Simulation summary

Crystal, Space group, Case, Method, Remark, Result
tantalum hafnium vanadium carbide Ta2Hf3VC3, P3m1, -, BEEF-vdW, -, average DOS within approximately ±0.2 eV of the Fermi level 0.770 states/eV per atom
lanthanum manganese tin germanide LaMn6Sn4Ge2, P6/mmm, "(10-11) slab, 12.2 Å thick layer", r²SCAN, -, average DOS within approximately ±0.2 eV of the Fermi level 0.583 states/eV per atom; spin polarization near EF -26.07 %; largest single-site spin moment (m_max) 4.236 μB
Y-V-Cu compound Y2VCu3, R-3m, -, HSE06, -, average DOS within approximately ±0.2 eV of the Fermi level 0.403 states/eV per atom; spin polarization near EF -39.99 %; largest single-site spin moment (m_max) 2.950 μB
calcium lanthanum palladium arsenide CaLaPd2As2, P-3m1, -, HSE06, "doubtful: the average over energy may be far from the value at the Fermi level itself, and can even change the other way", average DOS within approximately ±0.2 eV of the Fermi level 0.215 states/eV per atom
CoNi3SiGe, P3m1, under 9 GPa, r²SCAN, -, average DOS within approximately ±0.2 eV of the Fermi level 0.533 states/eV per atom
Al-Ni compound AlNi, C2/m, -3% biaxial strain parallel to (001), LDA, -, average DOS within approximately ±0.2 eV of the Fermi level 0.373 states/eV per atom
Ni-Cu-In compound Ni2CuIn3, Cmmm, -, r²SCAN, -, average DOS within approximately ±0.2 eV of the Fermi level 0.423 states/eV per atom; free-carrier plasma energy averaged over all directions 5.575 eV; ρ0λ averaged over transport directions 11.93 10⁻¹⁶ Ω m²
calcium iridium germanide CaIrGe2, R-3m, same cell size and shape as SrIrGe2, HSE12s, -, average DOS within approximately ±0.2 eV of the Fermi level 0.524 states/eV per atom; Fermi-surface average of vF 4.709 10⁵ m/s